r2SCAN+rVV10 run on rhombohedral Sc-Rh-Zn-Pb compound Sc2Rh4ZnPb in No. 166 finished: cell volume V (hexagonal axes, Z = 3) = 377.5 Å³
PET-OMat-S (machine-learned potential) run on L12 Ni3Pd finished: volume of the unit cell = 47.99 Å³, number of formula units Z = 1
DFT (r2SCAN) run on orthorhombic HfZr3P3O in No. 71 finished: cell volume = 536.1 Å³, number of formula units Z = 4
WC run on monoclinic Sr2MgB2O6 in No. 12 finished: cell volume V = 248.0 Å³, number of formula units Z = 2, volume per atom = 11.27 Å³
r2SCAN+rVV10 run on orthorhombic Ba2Mn2SbAs3 in No. 44 finished: unit-cell volume = 421.9 Å³, number of formula units Z = 2, volume per atom = 26.37 Å³
DFT (r2SCAN) run on Ti2Ga2Al3Ge in P-4m2 finished: conventional cell volume = 123.7 Å³, number of formula units Z = 1, volume per atom = 15.46 Å³
DFT (PBEsol) run on Sc3PdNi2 in P4/mmm finished: conventional cell volume = 95.73 Å³, number of atoms in the cell = 6
PET-OMat-S (machine-learned potential) run on cubic tricopper germanide (Cu3Ge) in No. 221 finished: volume of the conventional unit cell = 51.15 Å³, number of formula units Z = 1
DFT (r2SCAN) run on tetragonal KBaFe2O4 (potassium barium iron oxide) in No. 82 finished: cell volume V (Z = 2) = 242.9 Å³
DFT (r2SCAN) run on orthorhombic Ir-Rh-Ni-Al compound IrRh2NiAl4 in No. 38 finished: volume of the unit cell = 208.0 Å³, number of atoms in the cell = 16, volume per atom = 13.00 Å³
r2SCAN+rVV10 run on orthorhombic Cs2CrAs2 (cesium chromium arsenide) in No. 72 finished: cell volume V (20 atoms) = 705.6 Å³
DFT (r2SCAN) run on orthorhombic Sr-Pd-Cd compound SrPd2Cd in No. 62 finished: unit cell volume = 363.0 Å³, number of formula units Z = 4
DFT (r2SCAN) run on tetragonal LaRuMnSi2 (lanthanum ruthenium manganese silicide) in No. 119 finished: unit cell volume = 177.5 Å³, number of atoms in the cell = 10
SCAN+rVV10 run on Rb2O in P63/mmc (remark: doubtful: it relaxed to a cell whose proportions differ from the given one's by over 8%) finished: unit cell volume (Z = 2) = 197.0 Å³
DFT (r2SCAN) run on triclinic lanthanum(III) selenite (La2(SeO3)3) in No. 2 finished: volume of the unit cell (Z = 2) = 432.3 Å³
DFT (r2SCAN) run on cubic cerium(III) zirconate (Ce2Zr2O7) in No. 227 finished: unit cell volume (88 atoms) = 1242 Å³, volume per atom = 14.11 Å³